Calculated properties

RbPaS3 (Pm-3m, #221), fluorine at the sulfur position (F_{S}) / r²SCAN+rVV10 with HSE06 band edges / zero-phonon line for hole capture in charge state 0 1.51 eV / Franck–Condon shift for hole capture at charge 0 0.29 eV / average phonon energy for hole capture in charge state 0 50 meV / Huang–Rhys factor (lower bound) for hole capture in the 0 charge state 5.7 / classical nonradiative hole-trapping barrier (defect charge 0 before capture) 1.30 eV / emission peak energy for radiative hole capture in charge state 0 1.22 eV